formula  space group  method  m_e* (DOS) [m₀]  N_C (300 K) [cm^-3]  CB1–CB2 separation [eV]  effective mass (holes) [m₀]  hole density-of-states effective mass [m₀]  effective valence band density of states (300 K) [cm^-3]
cubic Fr2AgSbBr6  Fm-3m, cubic  r2SCAN+rVV10  0.71  1.5e+19  2.14  0.37  1.0  2.7e+19
rhombohedral KLaO2  R-3m, rhombohedral  r²SCAN  1.9  6.5e+19  1.41  3.2  12  1e+21